First-principles data

trigonal MnSnVCl6 [No. 163] was studied in r2SCAN+U+rVV10, where its volume equals 24.5 Å^3/atom.
Li3In(BO3)2 [P21/c] was studied in r2SCAN shifted to the HSE06 gap, where its index of refraction at 589 nm for light polarized 47° from the c-axis equals 1.65, its refractive index along the b axis at 589 nm equals 1.70 and its index of refraction at 589 nm along a principal axis tilted 21° from a equals 1.71.
Within HSE, cubic lead nickel tungstate [No. 225] is found to have a theoretical min. direct gap of 3.90 eV and a bandgap calculated with spin–orbit coupling (SOC) of 3.50 eV.
Within r²SCAN, tetragonal CaNb2Al4 [No. 139] is found to have a C_abs/V of a small sphere in water (400–700 nm) of 15 μm²/μm³ and a C_abs/V of a small sphere in water (700–1350 nm) of 6.9 μm²/μm³.
Within r²SCAN, rhombohedral La2Ni2Zn15 [No. 166] is found to have an ε′(633 nm) of -6.9 and an ε_2 at 633 nm of 25.
Within r²SCAN, trigonal CaGeSeO6 [No. 163] is found to have a C11 of 309 GPa, a C12 of 123 GPa, a C13 of 59.4 GPa, a C33 of 152 GPa, a C44 of 53.0 GPa and a C15 of 21.4 GPa.
orthorhombic HfZr6Nb [No. 38] was studied in r²SCAN, where its resistivity × MFP, worst axis equals 29.6 ×10⁻¹⁶ Ω m².
orthorhombic Ba3HfF10 [No. 63] was studied in r²SCAN, where its mean atoms-in-molecules (AIM) charge on Ba equals 1.74 e, its mean atoms-in-molecules (AIM) charge on Hf equals 2.92 e and its mean atoms-in-molecules (AIM) charge on F equals -0.81 e.
Interstitial Si in Ca2SiSe4 [Pnma] was studied in DD-RSH-CAM, where its double acceptor level (−/2−) above E_v equals 4.06 eV and its double acceptor level (−/2−) below E_c equals 0.15 eV.
Within r2SCAN+rVV10, the Ag–In exchange defect in orthorhombic AgInTeSe [No. 24] (charge: 0) is found to have a formation energy of a close antisite pair of 0.89 eV.
Within r²SCAN, orthorhombic Ni3GeAs [No. 59] is found to have a R at λ = 450 nm of 39 %, a R at λ = 550 nm of 47 %, a R at λ = 633 nm of 53 % and a R at λ = 650 nm of 54 %.
hexagonal La3Pd2In3 [No. 189] was studied in r²SCAN, where its modulus of rigidity (G) equals 23.8 GPa, its elastic modulus equals 63.7 GPa, its negative ratio of transverse to axial strain equals 0.34, its density equals 7.61 g/cm3, its K equals 66.6 GPa and its universal anisotropic index equals 0.80.